Task: estimate the r2SCAN+U and HSE06 result for cubic Mn-I boracite (Mn3B7O13I).
Answer: ε(0) 12